Simulation summary

Q: What does GGA-PBEsol give for S1 Se1 Zn2 (No. 8)?
A: The cell volume V is 332.1 Å³ and the number of formula units Z is 4.

Q: What does r²SCAN+rVV10 give for O5 Sb1 Th3 (No. 129)?
A: The cell volume V (18 atoms) is 301.0 Å³.

Q: What does r²SCAN+D3(BJ) give for indium gallium selenide (InGaSe3) (No. 36)?
A: The cell volume V is 512.4 Å³, the number of atoms in the cell is 20 and the volume per atom is 25.62 Å³.

Q: What does GGA-PBEsol give for C49-TiSi2?
A: The cell volume V (Z = 4) is 166.9 Å³.

Task: estimate the GGA-PBEsol result for barium scandium oxide (Ba2ScO4) (No. 139).
Answer: cell volume V (Z = 2) 226.8 Å³

Q: What does r²SCAN give for iridium gallium sulfide (Ir3Ga2S2) (No. 166)?
A: The cell volume V (hexagonal axes) is 338.9 Å³, the number of atoms in the cell is 21 and the volume per atom is 16.14 Å³.

Q: What does SCAN give for magnesium bromide (MgBr2) (No. 164)?
A: The cell volume V is 82.11 Å³, the number of atoms in the cell is 3 and the volume per atom is 27.37 Å³.

Task: estimate the GGA-PBEsol result for cesium iron antimonide (CsFe2Sb2) (No. 139) (remark: doubtful: the cells may differ in a second way, such as a distortion that only some of them made, so their differences needn't come from the stated change).
Answer: cell volume V 240.4 Å³ and number of atoms in the cell 10

Q: What does r²SCAN give for Cl1 H4 N1 (No. 215)?
A: The cell volume V is 56.21 Å³ and the number of formula units Z is 1.

Task: estimate the PET-OMAD-S (machine-learned potential) result for the Nb-V-Ru compound NbV4Ru (No. 38).
Answer: cell volume V 164.1 Å³ and number of formula units Z 2

Task: estimate the r²SCAN result for BaBe2Cl6 (C2).
Answer: cell volume V 425.3 Å³ and number of atoms in the cell 18

Task: estimate the GGA-PBEsol result for indium gallium nitride (In3GaN4) (No. 166).
Answer: cell volume V (hexagonal axes, 24 atoms) 282.7 Å³

Task: estimate the DFT-LDA result for the Fe-Al compound Fe2Al3 (No. 164).
Answer: cell volume V (Z = 1) 67.55 Å³

Q: What does DFT-LDA give for rock-salt TiN (Fm-3m)?
A: The cell volume V is 72.74 Å³ and the number of atoms in the cell is 8.

Q: What does r²SCAN+rVV10 give for C1 Na1 O7 P1 Ti1 (No. 4)?
A: The cell volume V (22 atoms) is 287.5 Å³.

Task: estimate the r²SCAN+U result for Li2Zn11Ni9Mn2O24 (P-3m1).
Answer: cell volume V (48 atoms) 454.1 Å³

Q: What does GGA-PBEsol give for BaCaNi2Si2 (P4mm)?
A: The cell volume V is 131.6 Å³ and the number of formula units Z is 1.

Task: estimate the GGA-PBEsol result for Ag1 Cu2 P1 S4 (No. 121).
Answer: cell volume V 286.8 Å³ and number of formula units Z 2

Q: What does GGA-PBEsol give for titanium osmium oxide (TiOs3O8) (No. 3)?
A: The cell volume V (12 atoms) is 122.2 Å³ and the volume per atom is 10.18 Å³.

Task: estimate the r²SCAN result for the Ta-Co-Pd compound TaCo2Pd (No. 59).
Answer: cell volume V 106.3 Å³ and number of atoms in the cell 8

Task: estimate the MEAM (force field) result for the Mn-Fe-Co compound Mn2Fe5Co (No. 107).
Answer: cell volume V 187.2 Å³, number of formula units Z 2 and volume per atom 11.70 Å³

Q: What does GGA-PBEsol give for the Na-Mg-Au compound Na4MgAu (No. 97)?
A: The cell volume V is 330.6 Å³, the number of atoms in the cell is 12 and the volume per atom is 27.55 Å³.

Q: What does DFT-LDA give for potassium rhodium selenide (KRhSe2) (No. 166)?
A: The cell volume V (hexagonal axes, Z = 3) is 260.6 Å³.

Task: estimate the r²SCAN+rVV10 result for Ag4 Ba4 K2 Li2 Po3 Te9 (No. 1).
Answer: cell volume V (Z = 1) 752.9 Å³